## cubic Sr₃CdF₈ [No. 221]
PBE+D3 results
conventional cell volume (12 atoms): 189.5 Å³
volume per atom: 15.79 Å³